BPS4 (I222) was studied in r2SCAN and r2SCAN+rVV10 (remark: signs depend on the cell's orientation), where its Pockels coefficient (r41) equals 2.30 pm/V, its Pockels coefficient (r52) equals 1.08 pm/V and its Pockels coefficient (r63) equals 1.01 pm/V.

Within HSE06 with spin–orbit coupling, electrons as charge carriers in Bi2ZnO4 (C2/m) is found to have a highest power factor over relaxation time (300 K) of 5.3 ×10¹⁰ W/(m K² s), a highest power factor over relaxation time (600 K) of 15 ×10¹⁰ W/(m K² s) and a highest power factor over relaxation time (900 K) of 27 ×10¹⁰ W/(m K² s).

Within r²SCAN, TiAuZn4 (P6/mmm) is found to have a computed band gap with spin-orbit coupling of 0.00 eV.

Within r²SCAN, Au5Zn2Ga2 (C2/m) is found to have an electrons per atom (filled shells, Ga 4p) of 2.3 and a band centre from the Fermi level (filled shells, Ga 4p) of -4.02 eV.

Within PBEsol0, KGeO6I (P312) (+1.2% uniaxial strain along [1-100]) is found to have a volume of 14.4 Å³ per atom.

Within r2SCAN with HSE06 band edges, a substitutional Fe impurity at the Cu site (Fe_{Cu}) in Cu2TiSe3 (C2/m) (crystallographic site 4i, (x, y, z) = (0.04, 0, 0.16)) is found to have a transition level above valence band (+1/0) of 0.23 eV, a transition level below conduction band (+1/0) of 0.60 eV, a transition level above valence band (0/-1) of 0.77 eV and a transition level below conduction band (0/-1) of 0.07 eV.

Within vdW-DF3-opt1, Ru3CoAl4 (I4/mmm) is found to have a density of states within about 0.2 eV of the Fermi level of 0.660 states/eV per atom.

BaTa2O6 (Pbam) was studied in r²SCAN, where its field gradient Vzz (Ba) equals 12.8 ×10²¹ V/m², its field gradient's asymmetry (Ba) equals 0.09, its quadrupole coupling size (Ba) equals 73.0 MHz, its highest NQR line (Ba) equals 36.6 MHz, its field gradient Vzz (Ta) equals 16.1 ×10²¹ V/m² and its field gradient's asymmetry (Ta) equals 0.72.

Within r2SCAN+rVV10 shifted to the HSE06 gap, C6H10N8O8Zn3 (P21/c) is found to have a refractive index at 589 nm (at 16° from c) of 1.52, a refractive index at 589 nm (along b) of 1.70 and a refractive index at 589 nm (at 24° from a) of 1.74.

Within vdW-DF3-opt2, YAlO3 (Pnma) is found to have an elastic constant C33 of 361 GPa, an elastic constant C44 of 139 GPa and an elastic constant C66 of 161 GPa.

Y2MgSe4 (Fd-3m) was studied in r2SCAN+rVV10, where its gap slope with pressure equals -23.3 meV/GPa, its computed gap slope with log volume equals 1.36 eV, its computed least direct gap slope with log volume equals 1.36 eV and its hydrostatic bulk modulus equals 58.1 GPa.

Rb2MnSnO4 (I-4) was studied in r2SCAN+U, where its computed least direct gap equals 1.44 eV and its computed band gap with spin-orbit coupling equals 1.44 eV.